Calculated properties

PET-OMat-S (machine-learned potential) run on ZrPdSi2 (space group #166) finished: elastic constant C44 = 66.16 GPa, Poisson's ratio (Hill average) = 0.327, longitudinal speed of sound in a polycrystal = 5.721 km/s, transverse speed of sound in a polycrystal = 2.901 km/s, elastic Debye temperature = 379.9 K
DFT-HSE06 run on TaZnTl2 (space group #123) finished: density of states within about 0.2 eV of the Fermi level = 0.494 states/eV per atom, mean Fermi velocity = 6.270 10⁵ m/s
r2SCAN+rVV10 run on Bi4Se3S3 (space group #26) finished: vibrational free energy (50 K) = 22 meV/atom, vibrational free energy (100 K) = 16 meV/atom, vibrational free energy (200 K) = -11 meV/atom, vibrational free energy (298 K) = -50 meV/atom, vibrational free energy (600 K) = -211 meV/atom, vibrational free energy (1000 K) = -484 meV/atom
DFT-r2SCAN run on Hf3Zr3CoSb2 (space group #189) finished: volume = 20.8 Å³ per atom